Cu₅AuAs₂ (I4/mmm, No. 139) / r2SCAN0 (remark: doubtful: it includes the strain energy of another functional's geometry) / alloy formation enthalpy from the Pm-3m parent compounds Cu₃As and Au₃As -7.847 meV per atom